Calculated properties

## Li9Hg (#166)
r²SCAN results
cell volume V (hexagonal axes, 60 atoms): 1150 Å³
volume per atom: 19.17 Å³

## SrAu2Ge2 (#139)
r²SCAN results
unit cell volume: 214.5 Å³
number of formula units Z: 2
volume per atom: 21.45 Å³

## NbS2BrCl (#2)
r2SCAN+rVV10 results
unit cell volume: 231.1 Å³
number of formula units Z: 2
volume per atom: 23.11 Å³

## Ruddlesden-Popper Ba2ZrO4 (I4/mmm)
r2SCANh results
unit cell volume (Z = 2): 235.8 Å³